First-principles data

formula; symmetry; system; method; remark; result
CaAl2Ge2; P63/mmc, #194; -; DFT (r2SCAN); -; "σ_abs/V for a small spherical nanoparticle in water at λ = 400–700 nm 4.7 μm²/μm³; σ_abs/V for a small spherical nanoparticle in water at λ = 700–1350 nm 1.1 μm²/μm³"
SiC; P3m1; P on Si's site, site 1b at 1/3 2/3 0.6, in the growth that favours it most; r2SCAN with HSE06 band edges; -; "E_f(q = +1, EF = E_VBM) -1.42 eV; E_f(q = 0, EF = E_VBM) 1.16 eV"
Sc8ZrN6; R-3, #148; pressurized to 3 GPa; hybrid DFT (HSE06); -; calculated band gap Eg 0.00 eV
Sc5Co2Te; Fmmm; Ta substituting for Sc (4-fold site), 1 in 20; r2SCAN+SOC; -; average DOS within approximately ±0.4 eV of the Fermi level 0.821 states/eV per atom
SrMgAg2Ge; Imm2, #44; -; DFT (r2SCAN); metallic, and in good metals electrons carry most of the heat; "Pugh's ratio B/G 2.90; longitudinal sound velocity vL 3.71 km s⁻¹; transverse sound velocity 1.80 km s⁻¹; average speed of sound 2.03 km s⁻¹; Debye temperature 212 K; glass limit of κ_lat 0.50 W/m·K"
rhombohedral gallium oxide (0001) with a gallium phosphate (0001) overlayer; -; -; r2SCAN+rVV10 with HSE06 band edges; -; "band offset VBM(GaPO4) − VBM(Ga2O3) -0.809 eV; band offset CBM(GaPO4) − CBM(Ga2O3) 1.27 eV"
ordered InP0.5As0.5; P3m1, #156; biaxial ε∥ = +1.2%, (0001) plane; OFR2; -; "strain energy 2.386 meV/atom; mean in-plane stress (negative in compression) 1.541 GPa"
VMnFe4; P2/c, #13; -; DFT (r2SCAN); -; calculated band gap Eg 0.00 eV
Na3SiSe4; P21/c, #14; O_Se center, 4e position (0.34, 0.23, 0.44), grown under conditions most conducive to this defect; r2SCAN+rVV10 with HSE06 band edges; further charges may be stable; defect formation energy at mid-gap 1.39 eV
CaHf(BO3)2; R-3, #148; T = 600 K; DFT (r2SCAN); -; "lattice component of thermal conductivity (κl) 3.4 W/m·K; κ_lat without phonon-isotope scattering 3.5 W/m·K; phonon thermal conductivity for a grain size of 100 nm 2.7 W/m·K; thermal diffusivity of the lattice 1.1 mm²/s; isochoric volumetric heat capacity 3.13 MJ/(m³ K); heat-capacity-weighted phonon–phonon linewidth in per cent of frequency 3.4"
C10H6As4Se4; Fmmm, #69; -; r2SCAN+D3(BJ); -; reciprocal of the direction-averaged inverse hole effective mass 0.664 m0
NiIr2; I4/mmm, #139; -; DFT (r2SCAN); -; "ħω_p (intraband, unscreened) 7.59 eV; minimum principal-axis bare plasma energy ħω_p,min 7.34 eV; −ε1/ε2 at 633 nm 0.81; solar absorptance of an opaque sample 22 %; visible light transmission (VLT) through a 10 nm film 13 %; spectral extent of optical hyperbolicity 0.00 eV"
Mg2Ni3In(11-20) surface; P63/mmc, #194; 7.6 Å thin film; hybrid DFT (HSE06); -; average DOS within approximately ±0.2 eV of the Fermi level 0.341 states/eV per atom
PaOs3B(11-20) surface; P-6m2, #187; -; DFT (r2SCAN); -; E_vac − EF 4.36 eV
LaScAs2; R-3m, #166; -; DFT (r2SCAN); -; K0 78 GPa
amorphous In51Zn28Ga21 oxide; -; -; r2SCAN+rVV10; a learned potential made the glass; "density (d) 6.326 g/cc; tensile modulus 112.046 GPa; average cation coordination number 5.059; bond length (mean) 2.069 Å; energy of formation ΔEf -1.776 eV/atom"
Ca2RuIrO6; C2/m, #12; -; DFT (r2SCAN); -; "average spin moment ms per Ru site including the moments it induces 1.74 Bohr magnetons; average spin moment ms per Ir site including the moments it induces 0.76 Bohr magnetons"
Sc2MgH2; I4/mmm, #139; -; DFT (r2SCAN); -; "Drude plasma energy ħΩ_p 3.45 eV; root-mean-square Fermi velocity 4.48 ×10⁵ m/s; interconnect figure of merit ρλ 18.7 ×10⁻¹⁶ Ω m²; lowest plasma frequency ωp 2.34 eV; highest plasma frequency ωp in any direction 3.89 eV; ρλ along the most favorable axis 14.5 ×10⁻¹⁶ Ω m²"
MoxNb1−xSe2 (x = 0.25); P63/mmc, #194; random substitutional alloy; r2SCAN+rVV10; -; "average nearest-neighbor distance d(Mo–Se) 2.56 Å; average nearest-neighbor distance d(Nb–Se) 2.60 Å"
Sb2B2P3As; P3m1, #156; -; DFT (r2SCAN); -; mean atomic volume 18.6 Å³/atom
PdPtAgAu; R3m, #160; -; DFT (r2SCAN); metallic, and in good metals electrons carry most of the heat; "Pugh's ratio B/G 3.63; longitudinal sound velocity vL 3.90 km s⁻¹; transverse sound velocity 1.75 km s⁻¹; average speed of sound 1.97 km s⁻¹; Debye temperature 233 K; glass limit of κ_lat 0.64 W/m·K"
HfTi2C; Cmmm; -; DFT (r2SCAN); -; "mean Hf Bader volume 19.9 Å³; mean Ti Bader volume 14.2 Å³; mean C Bader volume 14.2 Å³"
As4Te3; R-3m, #166; -; r2SCAN+rVV10; -; "per-atom electron population of the occupied As(4s) states 1.9; mean energy of the filled arsenic 4s states measured from the Fermi level -11.18 eV; per-atom electron population of the occupied As(4p) states 3.1; mean energy of the filled arsenic 4p states measured from the Fermi level -4.25 eV; per-atom electron population of the occupied Te(5s) states 1.9; mean energy of the filled tellurium 5s states measured from the Fermi level -11.72 eV"
Sr2CaPt4Ge3; P-4m2; -; DFT (r2SCAN); -; "σ_abs/V for a small spherical nanoparticle in water at λ = 400–700 nm 22 μm²/μm³; σ_abs/V for a small spherical nanoparticle in water at λ = 700–1350 nm 8.9 μm²/μm³"
TiNBr on WS2; -; -; r2SCAN+rVV10 with HSE06 band edges; -; band offset CBM(TiNBr) − CBM(WS2) -1.54 eV
Ag2Au2Zn; Cmc21; -; DFT (r2SCAN); -; "σ_abs/V for a small spherical nanoparticle in water at λ = 400–700 nm 25 μm²/μm³; σ_abs/V for a small spherical nanoparticle in water at λ = 700–1350 nm 2.0 μm²/μm³"
TiTa2Ir3; Cmmm; -; DFT (r2SCAN); -; "C11 359 GPa; C12 245 GPa; C13 215 GPa; C22 360 GPa; C23 216 GPa; C33 441 GPa"
Ti3InN; Pm-3m; -; DFT (r2SCAN); -; "maximum atomic magnetic moment μ_max 0.38 Bohr magnetons; saturation magnetic polarisation Js 0.00 T; Fermi-level spin polarization magnitude 0.00 %; energy gain of the FM state over the most stable alternative spin configuration -8 meV per magnetic atom"
Y6FeSi2S14; P3, #143; -; DFT (r2SCAN); -; net spin moment 0.00 μB per atom
TiW6; R-3m, #166; -; MACE-MPA-0 (machine-learned potential); -; mean atomic volume 16.1 Å³/atom
RaGdCuSe3; Cmcm, #63; -; r2SCAN+rVV10; -; mean atomic volume 26.7 Å³/atom
NaAgCdSiS2Se2; P1; -; DFT (r2SCAN); -; "lowest zone-center optical phonon frequency (negative if imaginary) 38.45 cm^-1; average high-frequency dielectric constant 5.315; polarization-averaged long-wavelength refractive index 2.305"